Task: estimate the DFT-r2SCAN result for Co6Si2B (space group No. 189).
Answer: ρ 7.73 g cm⁻³, energy relative to competing phases 44 meV/atom, energy of cohesion 5.11 eV per atom and electronic DOS g(E_F) 0.49 per eV per atom

Q: What does r²SCAN+rVV10 give for HgNiSe2 (space group No. 166)?
A: The ρ is 8.81 g cm⁻³, the energy relative to competing phases is 75 meV/atom, the energy of cohesion is 3.02 eV per atom and the electronic DOS g(E_F) is 0.41 per eV per atom.

Task: estimate the DFT-r2SCAN result for Fe0.66Si0.16B0.18 glass (remark: a learned potential made the glass).
Answer: mass density 6.798 g cm⁻³, mean coordination number ⟨r⟩ 11.925, mean bond length ⟨d⟩ 2.461 Å and formation energy per atom (E_form) -0.074 eV per atom

Q: What does r²SCAN+rVV10 give for amorphous Ge0.28Te0.22Se0.07S0.43 (remark: a learned potential made the glass)?
A: The mass density is 3.73 g cm⁻³.

Task: estimate the a learned potential result for amorphous Si0.05Sb0.21Se0.74 (remark: the network and its density may be an artifact of the potential).
Answer: mass density 4.653 g cm⁻³ and number density n 32.805 atoms/nm³

Task: estimate the DFT-r2SCAN result for SrMgSi2O6 (space group No. 15).
Answer: ρ 3.25 g cm⁻³

Q: What does DFT-r2SCAN give for Rb3MgInSn3 (space group No. 11) (NSP calculation)?
A: The ρ is 3.65 g cm⁻³ and the energy of cohesion is 2.31 eV per atom.

Task: estimate the r²SCAN+rVV10 result for K4Hg3MoS8 (space group No. 3).
Answer: ρ 4.27 g cm⁻³ and energy of cohesion 3.10 eV per atom